DFT results

L12 Al$_3$Li | r²SCAN0 | cell volume V 64.04 Å³ | number of formula units Z 1 | volume per atom 16.01 Å³
cubic RhKCs$_2$H$_6$ (space group Fm$\bar{3}$m) | HSE06 hybrid DFT | cell volume V 698.6 Å³ | number of formula units Z 4
rhombohedral CdCaO$_2$ (space group R$\bar{3}$m) | r2SCAN meta-GGA | cell volume V (hexagonal axes, 12 atoms) 160.0 Å³
SrCuMnTe3 (space group P21/m) | r2SCAN meta-GGA | cell volume V (12 atoms) 337.0 Å³
GePbC2 (space group P-4m2) | GGA-PBEsol | cell volume V (4 atoms) 58.99 Å³ | volume per atom 14.75 Å³
orthorhombic CuAgCs$_2$Te$_2$ (space group Amm2) | HSE12s | cell volume V (12 atoms) 439.9 Å³
monoclinic MgCa$_5$SSe$_5$ (space group Cm) | SevenNet-0 (machine-learned potential) | cell volume V 599.7 Å³ | number of formula units Z 2
IrPTe (space group P213) | r2SCAN meta-GGA | cell volume V 223.0 Å³ | number of atoms in the cell 12 | volume per atom 18.59 Å³
trigonal InGeP (space group P3m1) | PET-OMat-S (machine-learned potential) | cell volume V (Z = 2) 154.1 Å³
Nb5C4N (space group P-6m2) | r2SCAN meta-GGA | cell volume V (Z = 1) 111.6 Å³
orthorhombic ScSi (space group Pnma) | r²SCAN-L | cell volume V 143.3 Å³ | number of formula units Z 4
hexagonal CoFe$_3$Nb$_2$ (space group P6$_3$/mmc) | GGA-PBEsol | cell volume V (12 atoms) 148.2 Å³
tetragonal ZnNi$_4$La$_2$Ge$_3$ (space group P4mm) | r2SCAN meta-GGA | cell volume V (Z = 1) 173.5 Å³
Ba2PdTl (space group Amm2) | r2SCAN meta-GGA | cell volume V 293.9 Å³ | number of atoms in the cell 8 | volume per atom 36.74 Å³
LaNiAs2 (space group P4/nmm) | GGA-PBEsol | cell volume V (Z = 2) 157.8 Å³
tetragonal PbO (space group P4/nmm) | r2SCAN meta-GGA | cell volume V 84.80 Å³ | number of formula units Z 2